At the DFT (r2SCAN) level, YLuO3 (110) [C2] (top layer Lu3O3, then YO3, from the bulk band edges) shows a surface electron affinity of 0.7 eV.
According to hybrid DFT (HSE06), the (11-20) surface of KIrF6 [R-3] (ending in F over F, F and KIr, from the bulk band edges) has a surface electron affinity of 6.8 eV.
According to r²SCAN+rVV10, Zn2Cd2Te3Se (101) [C2] (top layer Zn2Cd2Te3Se, then Zn2Cd2Te3Se, from the bulk band edges) has a surface electron affinity of 4.2 eV.
According to hybrid DFT (HSE06), Rb2Mn(SO4)2·6H2O (010) [P21/c] (top layer O, then H, from the bulk band edges) has a surface electron affinity of 1.0 eV.
At the DFT (r2SCAN) level, AlInSb2 (100) [P-4m2] (film thickness 6.7 Å) shows a surface electron affinity of 4.6 eV.
According to r²SCAN+U+rVV10, alpha-MnC2O4·2H2O (100) (top layer H, then O, from the bulk band edges) has a surface electron affinity of 2.5 eV.
According to DFT (PBEsol), SnCdRb2Cl6 (10-10) [R-3] (film thickness 4.4 Å) has a surface electron affinity of 2.5 eV.
According to r²SCAN+U, murdochite-type MnMg6O8 (100) (top layer O, then Mg4O2, from the bulk band edges) has a surface electron affinity of 2.6 eV.
At the HISS level, Li2O (001) [P42/mnm] (film thickness 4.6 Å) shows a surface electron affinity of 1.6 eV.
At the DFT (r2SCAN) level, BaZnBO3F (11-20) [P-6] (top layer O, then BaZnBF, from the bulk band edges) shows a surface electron affinity of 2.4 eV.
At the hybrid DFT (HSE06) level, hexagonal Ga2S3 (11-20) [P61] (top layer Ga5S9, then Ga, from the bulk band edges) shows a surface electron affinity of 4.1 eV.
At the hybrid DFT (HSE06) level, W2SeS3 (0001) [P-6m2] (top layer Se, then W, from the bulk band edges) shows a surface electron affinity of 3.9 eV.